Q: What does r²SCAN with spin–orbit coupling give for conduction-band electrons in Sb16Se21S3 (space group P-1, triclinic) (remark: The undoped crystal's own electrons and holes change the coefficient by 10 μV/K or more up to 10¹⁸ per cm³ at 900 K, and the second set's often at heavier doping and lower temperature too. Those values hang on the gap, and on giving electrons and holes the same relaxation time. r2SCAN usually makes a gap too narrow)?
A: The Seebeck coefficient at 600 K (doping 1e+18 per cm³) is -587 μV/K, the Seebeck coefficient at 600 K (doping 1e+19 per cm³) is -389 μV/K, the Seebeck coefficient at 600 K (doping 1e+20 per cm³) is -197 μV/K and the Seebeck coefficient at 600 K (doping 1e+21 per cm³) is -35 μV/K.

Q: What does r²SCAN give for Na2(UO2)3(P2O7)2 (space group P-1)?
A: The energy above hull is 0.0 meV/atom, the cohesive energy is 5.85 eV/atom, the density is 4.72 g/cm³ and the formation energy with spin-orbit coupling is -2.797 eV/atom.

Task: estimate the r²SCAN result for MnGa2Se4 (space group I-42m).
Answer: rms displacement at 298 K (Mn, c) 0.108 Å, rms displacement at 298 K (Mn, perpendicular to c) 0.123 Å, rms displacement at 298 K (Ga, c) 0.113 Å, rms displacement at 298 K (Ga, perpendicular to c) 0.102 Å, rms displacement at 298 K (Se, c) 0.107 Å and rms displacement at 298 K (Se, perpendicular to c) 0.106 Å

Q: What does r²SCAN+U+rVV10 give for Rb3Mn2Br8 (space group R-3m, rhombohedral)?
A: The states at the Fermi level per eV per atom of its element (Mn 3d) is 0.69 and the states at the Fermi level per eV per atom of its element (Br 4p) is 0.76.

Task: estimate the r²SCAN result for Li3GaN2 (space group Ia-3, cubic).
Answer: rms displacement along one axis at 0 K (Li) 0.077 Å, rms displacement along one axis at 0 K (Ga) 0.036 Å and rms displacement along one axis at 0 K (N) 0.054 Å

Task: estimate the r²SCAN with spin–orbit coupling result for conduction-band electrons in BaAu2GeSe2S2 (space group C2, monoclinic) (remark: The undoped crystal's own electrons and holes change the coefficient by 10 μV/K or more up to 10¹⁸ per cm³ at 900 K, and the second set's often at heavier doping and lower temperature too. Those values hang on the gap, and on giving electrons and holes the same relaxation time. r2SCAN usually makes a gap too narrow. HSE06 gives these bands a gap of 1.38 eV).
Answer: Seebeck coefficient at 300 K (doping 1e+18 per cm³) -443 μV/K, Seebeck coefficient at 300 K (doping 1e+19 per cm³) -249 μV/K, Seebeck coefficient at 300 K (doping 1e+20 per cm³) -89 μV/K and Seebeck coefficient at 300 K (doping 1e+21 per cm³) -37 μV/K

Task: estimate the r²SCAN result for a (001)-oriented TiSi2O6 surface (space group C2, monoclinic).
Answer: surface ionization energy 8.50 eV

Q: What does r²SCAN give for Ti3Ni12Ga (space group P-6m2)?
A: The electrons per atom (filled shells, Ga 4p) is 2.7 and the band centre from the Fermi level (filled shells, Ga 4p) is -4.29 eV.

Q: What does r²SCAN give for CaYRh2 (space group Fm-3m, cubic)?
A: The nearest neighbours (Ca–Rh) is 2.94 Å and the nearest neighbours (Y–Rh) is 2.94 Å.

Task: estimate the r²SCAN result for amorphous SnO2–Al2O3–In2O3 (75 mol% SnO2, 16.2 mol% Al2O3, 8.8 mol% In2O3) (remark: a learned potential made the glass).
Answer: static dielectric constant 12.982

Task: estimate the r²SCAN result for Nb2Co21B6 (space group Fm-3m, cubic).
Answer: electrons per atom (filled shells, Nb 4d) 4.3, band centre from the Fermi level (filled shells, Nb 4d) -3.22 eV, electrons per atom (filled shells, Co 3d) 7.8, band centre from the Fermi level (filled shells, Co 3d) -2.58 eV, electrons per atom (filled shells, B 2p) 2.9 and band centre from the Fermi level (filled shells, B 2p) -4.68 eV

Task: estimate the TASK result for Si2Br (space group R-3m, rhombohedral) (on the lattice of Si2Cl).
Answer: calculated smallest direct gap 2.187 eV

Q: What does HISS give for In4BNP4 (space group R3m, rhombohedral) (on the lattice of Ga4BNP4) (remark: doubtful)?
A: The calculated band gap is 0.54 eV.

Task: estimate the r²SCAN result for the (10-11) surface of NaYbS2 (space group R-3m) (ending in half a plane of S over half a plane of Yb, half a plane of S and Na).
Answer: work function 5.88 eV

Task: estimate the r²SCAN+rVV10 result for ZnVAs2S6 (space group C2, monoclinic).
Answer: calculated band gap 0.73 eV

Task: estimate the r²SCAN result for L21 Rh2MnSn.
Answer: elastic constant (C11) 234 GPa, elastic constant (C12) 163 GPa and elastic constant (C44) 108 GPa